| formula | case | functional | work function [eV] |
|---|---|---|---|
| cubic strontium molybdenum trioxide | (310) surface plane, terminated by 2 O over SrMoO | r2SCAN | 3.2 |